{"formula": "YOs2Si2", "sg": "I4/mmm, No. 139", "xc": "r2SCAN+rVV10", "spectral width of the hyperbolic region [eV]": 0.00, "CIELAB chroma C*ab": 2, "lightness in CIE L*a*b* colour space": 67, "red–green coordinate a*": 2, "b* component in CIE L*a*b* color space": 1, "minimum plasma frequency over polarization directions [eV]": 4.43}
{"formula": "BaRuP", "sg": "P4/nmm", "xc": "DFT (r2SCAN)", "spectral width of the hyperbolic region [eV]": 0.00, "CIELAB chroma C*ab": 10, "lightness in CIE L*a*b* colour space": 66, "red–green coordinate a*": 10, "b* component in CIE L*a*b* color space": 0.00, "minimum plasma frequency over polarization directions [eV]": 1.78}
{"formula": "Li25Lu6Ir5", "sg": "P4/mmm, No. 123", "xc": "DFT (r2SCAN)", "spectral width of the hyperbolic region [eV]": 0.00, "CIELAB chroma C*ab": 14, "lightness in CIE L*a*b* colour space": 91, "red–green coordinate a*": -2, "b* component in CIE L*a*b* color space": 13, "minimum plasma frequency over polarization directions [eV]": 3.13}
{"formula": "LiMgPt", "sg": "F-43m", "xc": "DFT (r2SCAN)", "spectral width of the hyperbolic region [eV]": 0.00, "CIELAB chroma C*ab": 11, "lightness in CIE L*a*b* colour space": 81, "red–green coordinate a*": -10, "b* component in CIE L*a*b* color space": 4, "minimum plasma frequency over polarization directions [eV]": 5.58}
{"formula": "NiGe2", "sg": "Cmce", "xc": "DFT (r2SCAN)", "spectral width of the hyperbolic region [eV]": 0.00, "CIELAB chroma C*ab": 2, "lightness in CIE L*a*b* colour space": 80, "red–green coordinate a*": -2, "b* component in CIE L*a*b* color space": 0.00, "minimum plasma frequency over polarization directions [eV]": 3.82}
{"formula": "Bi2SnTe2", "sg": "P-3m1, No. 164", "xc": "r2SCAN+rVV10", "spectral width of the hyperbolic region [eV]": 0.00, "CIELAB chroma C*ab": 3, "lightness in CIE L*a*b* colour space": 87, "red–green coordinate a*": 2, "b* component in CIE L*a*b* color space": -2, "solar absorptivity of a planar surface [%]": 32}
{"formula": "InGaS", "sg": "P-3m1", "xc": "r2SCAN+rVV10", "spectral width of the hyperbolic region [eV]": 0.00, "CIELAB chroma C*ab": 16, "lightness in CIE L*a*b* colour space": 79, "red–green coordinate a*": 2, "b* component in CIE L*a*b* color space": 15, "minimum plasma frequency over polarization directions [eV]": 2.96}
{"formula": "PdTl2", "sg": "I4/mcm, No. 140", "xc": "r2SCAN+rVV10", "spectral width of the hyperbolic region [eV]": 0.00, "CIELAB chroma C*ab": 9, "lightness in CIE L*a*b* colour space": 87, "red–green coordinate a*": 1, "b* component in CIE L*a*b* color space": 8, "minimum plasma frequency over polarization directions [eV]": 4.49}
{"formula": "D88 Mo5Si3", "xc": "DFT (r2SCAN)", "spectral width of the hyperbolic region [eV]": 0.00, "CIELAB chroma C*ab": 1, "lightness in CIE L*a*b* colour space": 77, "red–green coordinate a*": 1, "b* component in CIE L*a*b* color space": 1, "minimum plasma frequency over polarization directions [eV]": 2.85}
{"formula": "Th3Ru2Al4", "sg": "P-6", "xc": "DFT (r2SCAN)", "spectral width of the hyperbolic region [eV]": 0.00, "CIELAB chroma C*ab": 3, "lightness in CIE L*a*b* colour space": 81, "red–green coordinate a*": -1, "b* component in CIE L*a*b* color space": 3, "minimum plasma frequency over polarization directions [eV]": 2.11}
{"formula": "BaHg2Tl7", "sg": "P4/mmm", "xc": "r2SCAN+rVV10", "spectral width of the hyperbolic region [eV]": 0.00, "CIELAB chroma C*ab": 3, "lightness in CIE L*a*b* colour space": 91, "red–green coordinate a*": -1, "b* component in CIE L*a*b* color space": 3, "minimum plasma frequency over polarization directions [eV]": 2.99}
{"formula": "Cu5Zn4Ga", "sg": "P4/nmm", "xc": "DFT (r2SCAN)", "spectral width of the hyperbolic region [eV]": 0.00, "CIELAB chroma C*ab": 7, "lightness in CIE L*a*b* colour space": 76, "red–green coordinate a*": 6, "b* component in CIE L*a*b* color space": -4, "minimum plasma frequency over polarization directions [eV]": 8.48}
{"formula": "ScMg2Al", "sg": "P4/mmm, No. 123", "xc": "DFT (r2SCAN)", "spectral width of the hyperbolic region [eV]": 0.00, "CIELAB chroma C*ab": 5, "lightness in CIE L*a*b* colour space": 80, "red–green coordinate a*": 2, "b* component in CIE L*a*b* color space": 5, "minimum plasma frequency over polarization directions [eV]": 4.41}
{"formula": "Ba2SnBi2", "sg": "Immm, No. 71", "xc": "r2SCAN+rVV10", "spectral width of the hyperbolic region [eV]": 0.00, "CIELAB chroma C*ab": 2, "lightness in CIE L*a*b* colour space": 76, "red–green coordinate a*": 1, "b* component in CIE L*a*b* color space": -1, "minimum plasma frequency over polarization directions [eV]": 1.74}
{"formula": "Sc3HfSe5", "sg": "Cm", "xc": "r2SCAN+rVV10", "spectral width of the hyperbolic region [eV]": 0.00, "CIELAB chroma C*ab": 13, "lightness in CIE L*a*b* colour space": 46, "red–green coordinate a*": 2, "b* component in CIE L*a*b* color space": -13, "minimum plasma frequency over polarization directions [eV]": 3.16}
{"formula": "CaAlB4", "sg": "P6/mmm", "xc": "DFT (r2SCAN)", "spectral width of the hyperbolic region [eV]": 0.00, "CIELAB chroma C*ab": 7, "lightness in CIE L*a*b* colour space": 61, "red–green coordinate a*": 5, "b* component in CIE L*a*b* color space": 5, "minimum plasma frequency over polarization directions [eV]": 3.36}
{"formula": "CaCu2Ge2", "sg": "I4/mmm, No. 139", "xc": "DFT (r2SCAN)", "spectral width of the hyperbolic region [eV]": 0.00, "lightness in CIE L*a*b* colour space": 67, "b* component in CIE L*a*b* color space": -5, "minimum plasma frequency over polarization directions [eV]": 5.47, "−ε′/ε″ (800 nm)": 0.82, "reflectance (800 nm) [%]": 61}
{"formula": "BaBiSb", "sg": "P2_1/m, No. 11", "xc": "r2SCAN+rVV10", "spectral width of the hyperbolic region [eV]": 0.00, "CIELAB chroma C*ab": 2, "lightness in CIE L*a*b* colour space": 75, "red–green coordinate a*": -2, "b* component in CIE L*a*b* color space": 1, "solar absorptivity of a planar surface [%]": 53}
{"formula": "CaCuSbAs", "sg": "P4/nmm, No. 129", "xc": "r2SCAN+rVV10", "spectral width of the hyperbolic region [eV]": 0.69, "CIELAB chroma C*ab": 29, "lightness in CIE L*a*b* colour space": 76, "red–green coordinate a*": 1, "b* component in CIE L*a*b* color space": 29, "minimum plasma frequency over polarization directions [eV]": 2.17}
{"formula": "SrZnSi", "sg": "P6_3/mmc, No. 194", "xc": "DFT (r2SCAN)", "spectral width of the hyperbolic region [eV]": 0.00, "CIELAB chroma C*ab": 14, "lightness in CIE L*a*b* colour space": 75, "red–green coordinate a*": -4, "b* component in CIE L*a*b* color space": 13, "minimum plasma frequency over polarization directions [eV]": 0.95}
{"formula": "PdAgZn2", "sg": "Fm-3m, No. 225", "xc": "DFT (r2SCAN)", "spectral width of the hyperbolic region [eV]": 0.00, "CIELAB chroma C*ab": 40, "lightness in CIE L*a*b* colour space": 95, "red–green coordinate a*": -8, "b* component in CIE L*a*b* color space": 39, "minimum plasma frequency over polarization directions [eV]": 9.03}
{"formula": "Ca2NiIrN2", "sg": "P4_2/mnm, No. 136", "xc": "r2SCAN+rVV10", "spectral width of the hyperbolic region [eV]": 0.22, "CIELAB chroma C*ab": 7, "lightness in CIE L*a*b* colour space": 71, "red–green coordinate a*": 1, "b* component in CIE L*a*b* color space": 7, "minimum plasma frequency over polarization directions [eV]": 1.67}
{"formula": "Mg2PdP", "sg": "Fm-3m, No. 225", "xc": "DFT (r2SCAN)", "spectral width of the hyperbolic region [eV]": 0.00, "CIELAB chroma C*ab": 3, "lightness in CIE L*a*b* colour space": 82, "red–green coordinate a*": -3, "b* component in CIE L*a*b* color space": 1, "minimum plasma frequency over polarization directions [eV]": 6.88}
{"formula": "Th2NbN3", "sg": "Immm, No. 71", "xc": "r2SCAN+rVV10", "spectral width of the hyperbolic region [eV]": 0.00, "CIELAB chroma C*ab": 9, "lightness in CIE L*a*b* colour space": 66, "red–green coordinate a*": 5, "b* component in CIE L*a*b* color space": 7, "minimum plasma frequency over polarization directions [eV]": 2.62}
{"formula": "LiAuSn", "sg": "P63/mmc", "xc": "r2SCAN+rVV10", "spectral width of the hyperbolic region [eV]": 0.00, "CIELAB chroma C*ab": 1, "lightness in CIE L*a*b* colour space": 86, "red–green coordinate a*": 0.00, "b* component in CIE L*a*b* color space": 1, "minimum plasma frequency over polarization directions [eV]": 5.68}
{"formula": "ScNiGa5", "sg": "P4/mmm", "xc": "DFT (r2SCAN)", "spectral width of the hyperbolic region [eV]": 0.00, "CIELAB chroma C*ab": 1, "lightness in CIE L*a*b* colour space": 82, "red–green coordinate a*": -1, "b* component in CIE L*a*b* color space": 0.00, "minimum plasma frequency over polarization directions [eV]": 4.02}
{"formula": "LuOsSi", "sg": "Pnma, No. 62", "xc": "DFT (r2SCAN)", "spectral width of the hyperbolic region [eV]": 0.00, "CIELAB chroma C*ab": 2, "lightness in CIE L*a*b* colour space": 72, "red–green coordinate a*": 1, "b* component in CIE L*a*b* color space": 2, "minimum plasma frequency over polarization directions [eV]": 2.07}
{"formula": "Hf3TiN2Cl4", "sg": "Pm, No. 6", "xc": "r2SCAN+rVV10", "spectral width of the hyperbolic region [eV]": 1.19, "CIELAB chroma C*ab": 7, "lightness in CIE L*a*b* colour space": 70, "red–green coordinate a*": -1, "b* component in CIE L*a*b* color space": 7, "minimum plasma frequency over polarization directions [eV]": 0.42}
{"formula": "corundum-type Ti2O3", "sg": "R-3c", "xc": "r2SCAN+rVV10", "spectral width of the hyperbolic region [eV]": 0.49, "CIELAB chroma C*ab": 21, "lightness in CIE L*a*b* colour space": 82, "red–green coordinate a*": -12, "b* component in CIE L*a*b* color space": 18, "solar absorptivity of a planar surface [%]": 47}
{"formula": "Y4CdTe3", "sg": "Pm-3m, No. 221", "xc": "r2SCAN+rVV10", "spectral width of the hyperbolic region [eV]": 0.00, "CIELAB chroma C*ab": 2, "lightness in CIE L*a*b* colour space": 59, "red–green coordinate a*": 2, "b* component in CIE L*a*b* color space": 0.00, "minimum plasma frequency over polarization directions [eV]": 2.78}
{"formula": "YPd2Si2", "sg": "I4/mmm, No. 139", "xc": "DFT (r2SCAN)", "spectral width of the hyperbolic region [eV]": 0.00, "CIELAB chroma C*ab": 12, "lightness in CIE L*a*b* colour space": 77, "red–green coordinate a*": 3, "b* component in CIE L*a*b* color space": 12, "minimum plasma frequency over polarization directions [eV]": 4.74}
{"formula": "1T-ZrTe2", "sg": "P-3m1", "xc": "DFT (r2SCAN)", "spectral width of the hyperbolic region [eV]": 0.00, "CIELAB chroma C*ab": 22, "lightness in CIE L*a*b* colour space": 65, "red–green coordinate a*": 14, "b* component in CIE L*a*b* color space": 17, "solar absorptivity of a planar surface [%]": 58}